r2SCAN with HSE06 band edges gives magnesium incorporated on the lithium sublattice (Mg_Li) in HfLiRbS3 (Cmcm) (in the growth that favours it most) (remark: further charges may be stable) a formation energy with the Fermi level at midgap of -0.44 eV.